According to vdW-DF-cx, AlMnPt (space group P63/mmc) has a net moment per formula unit of 3.36 μB.

At the HSE06 level, CuTaS3 (space group Pnma) shows a net moment per formula unit of 0.00 μB.

At the r²SCAN level, Ge3N4 (space group Pbcn) shows a net moment per formula unit of 0.00 μB.

According to r²SCAN, FeIr2Mn3 (space group I41md) has a net moment per formula unit of 0.00 μB.

At the r2SCAN+U level, CoH2MnO4 (space group Fdd2) shows a net moment per formula unit of 0.00 μB.

At the PBEsol level, Hf4N3 (space group R3m) (remark: the magnetic order is undecided) shows a net moment per formula unit of 0.61 μB.

According to PBE, Se3Sn2 (space group Pnma) has a net moment per formula unit of 0.00 μB.

According to r²SCAN, TaNiBe (space group Cmcm) has a net moment per formula unit of 0.76 μB.

At the r²SCAN level, CuMnP2Sr (space group P3m1) shows a net moment per formula unit of 0.00 μB.

According to r²SCAN, Ce2MnO2Te2 (space group C2/m) has a net moment per formula unit of 0.00 μB.

According to r2SCAN+rVV10, GaInSSe (space group P-3m1) has a net moment per formula unit of 0.00 μB.

At the r²SCAN level, Mo20FeSi42 (space group P2) (remark: the magnetic order is undecided) shows a net moment per formula unit of 1.92 μB.

According to r2SCAN+rVV10, AgBr6KPd (space group P21) has a net moment per formula unit of 0.00 μB.

According to r²SCAN, GaN2PdTi6 (space group Fm-3m) (remark: the magnetic order is undecided) has a net moment per formula unit of 1.74 μB.

At the r2SCAN+rVV10 level, S3Sb2 (space group P21/m) shows a net moment per formula unit of 0.00 μB.

According to r2SCAN0, pyrite FeS2 (space group Pa-3) has a net moment per formula unit of 0.00 μB.

At the r2SCAN+U level, FeMg4O5 (space group I4/m) shows a net moment per formula unit of 0.00 μB.

At the r²SCAN level, Al2CoCrO6 (space group R3) (remark: other calculations of this phase find no net moment) shows a net moment per formula unit of 3.0 μB.

According to r2SCAN+rVV10, GeV2O7 (space group R-3c) has a net moment per formula unit of 0.00 μB.

At the r2SCAN+rVV10 level, CdNaSb (space group Pnma) shows a net moment per formula unit of 0.00 μB.

According to PBE, GdKS3Zn (space group Cmcm) has a net moment per formula unit of 0.00 μB.

At the PBE level, CrMoS2Si2 (space group P2/m) (remark: not the ground state) shows a net moment per formula unit of 1.1 μB.

At the r2SCAN+rVV10 level, MgRb2Se2 (space group Ibam) shows a net moment per formula unit of 0.00 μB.

According to PBEsol, AlMn4W (space group F-43m) (remark: doubtful; other calculations of this phase find no net moment) has a net moment per formula unit of 1.20 μB.